Mg₂AuAlSe₄ [I4̄2m], (001) surface, top layer a half layer of Mg, then 2 Se / r²SCAN+rVV10 / E_SS − E_V (filled surface states): 0.20 eV / isotropic surface stress f (tensile positive): 0.0 N/m
KAu(SO₄)₂ [C2/c], (100) surface, top layer O, then S, O and O / r2SCAN / E_SS − E_V (filled surface states): 0.40 eV / isotropic surface stress f (tensile positive): 0.3 N/m
Sr₂Co(PO₄)₂ [P2₁/c], (100) surface, top layer a half layer of Sr₂O₂, then PO / r²SCAN+U / E_SS − E_V (filled surface states): 0.37 eV / isotropic surface stress f (tensile positive): 0.6 N/m
Ba₂Al₂S₅ [C2/c], (010) surface, top layer S, then 2 S / r²SCAN+rVV10 / E_SS − E_V (filled surface states): 0.45 eV / isotropic surface stress f (tensile positive): 0.1 N/m
BaCaGaF₇ [P2/c], (111) surface, top layer 4 F, then 3 F / r2SCAN / E_SS − E_V (filled surface states): 0.47 eV / energy of the lowest unoccupied surface state below the CBM: 0.27 eV / isotropic surface stress f (tensile positive): 0.8 N/m
BaBi₂O₆ [P3̄1m], (101̄1) surface, top layer O, then O and Bi / r2SCAN / E_SS − E_V (filled surface states): 0.50 eV / isotropic surface stress f (tensile positive): 0.7 N/m
cubic barium tin oxide, (110) surface, top layer a half layer of O, then BaSnO / r2SCAN / E_SS − E_V (filled surface states): 0.43 eV / isotropic surface stress f (tensile positive): 0.0 N/m